DFT results

LiTaSe$_2$ in P-6m2 by DFT (PBEsol) → average volume per atom 18.2 Å^3/atom
ordered W$_{0.5}$Mo$_{0.5}$F$_3$ in R-3 by r2SCAN+U → average volume per atom 14.2 Å^3/atom
Mo0.5Rh0.5O2 in P42/mnm, random alloy by r2SCAN+U → average volume per atom 10.9 Å^3/atom
Ni2CdZnSe4 in I-42m by vdW-DF2 → average volume per atom 24.8 Å^3/atom